Within r2SCAN+rVV10, P63/mmc Sm(0001) on R-3 Mo3Te4(10-11) is found to have an interface separation energy of 2.28 J m-2, a d_min (film–substrate) of 2.94 angstrom and a work function of the film minus that of the substrate of -1.65 eV.

InTi₃N (Pmmm) was studied in HSE06, where its theoretical energy gap equals 0.00 eV.

Within HSE06, NiCu₃Se₄ (I-42m) is found to have a theoretical energy gap of 0.00 eV.

A neutral In vacancy in Cu2InBS4 (I-4) (In-rich) was studied in r²SCAN, where its E_f (unrelaxed) equals 3.39 eV.

Within r²SCAN, PdP₃O₉ (P-1) is found to have a shear modulus μ of 28.5 GPa, an E-modulus of 63.5 GPa, a ν of 0.12, a crystal density of 3.14 g/cm^3, an incompressibility K of 25.8 GPa and a universal elastic anisotropy index of 0.97.

Within r²SCAN, CaAg2NpS4 (I-4m2) is found to have an effective hole mass parallel to the ab plane of 0.49 m_e and an effective hole mass along the crystallographic c axis of 18 m_e.

Within r2SCAN+SOC, p-type conduction in R-Nb₂O₅ is found to have a thermoelectric power at 300 K and a carrier density of 1e+18 cm⁻³ of 673 μV K⁻¹, a thermoelectric power at 300 K and a carrier density of 1e+19 cm⁻³ of 475 μV K⁻¹, a thermoelectric power at 300 K and a carrier density of 1e+20 cm⁻³ of 280 μV K⁻¹ and a thermoelectric power at 300 K and a carrier density of 1e+21 cm⁻³ of 118 μV K⁻¹.

Within r2SCAN+U shifted to the HSE06 gap, MnSbF₄ (I4₁/amd) is found to have a theoretical energy difference ΔE (absorption onset minus band gap) of 0.00 eV, a threshold energy for direct absorption of 10 per micrometer of 1.61 eV, an optical absorption coefficient for vertical transitions at a wavelength of 589 nm of 15 per μm and an ideal solar conversion efficiency of a 0.5 micron thick PV cell without phonon-assisted absorption of 31.9 %.

Within HSE06+SOC, CB electrons in SnF₃ (Fm-3m) is found to have a thermoelectric power at 600 K and a carrier density of 1e+18 cm⁻³ of -616 μV K⁻¹, a thermoelectric power at 600 K and a carrier density of 1e+19 cm⁻³ of -418 μV K⁻¹, a thermoelectric power at 600 K and a carrier density of 1e+20 cm⁻³ of -226 μV K⁻¹ and a thermoelectric power at 600 K and a carrier density of 1e+21 cm⁻³ of -76 μV K⁻¹.

Within r2SCAN+rVV10, Ce4C2Br5 (Immm) is found to have a total magnetic moment per atom of 0.41 Bohr magnetons per atom.

Within r²SCAN, SnSc₃ (P6₃/mmc) is found to have an unscreened Drude plasma energy of 2.66 eV, a lowest principal unscreened plasma frequency of 2.60 eV, a lowest bulk plasmon energy of 14.21 eV, a solar energy absorption of an opaque layer of 50 %, a light transmittance τ_v of a 10 nm layer of 26 % and a hyperbolic spectral bandwidth Δ(ħω) of 0.00 eV.

ZrCu₂Se₂S (C2/m) was studied in r²SCAN, where its E_hull equals 0.0 meV/atom, its cohesive energy equals 4.52 eV per atom and its crystal density equals 5.50 g/cm^3.